Simulation summary

NiPt3Ge2Si2 (space group Pm) / PET-OMat-S (machine-learned potential) / conventional cell volume (Z = 1): 122.6 Å³ / volume per atom: 15.32 Å³
Ba2GaSnTaON2 (space group P4/nmm) / r2SCAN / conventional cell volume: 318.1 Å³ / number of formula units Z: 2 / volume per atom: 19.88 Å³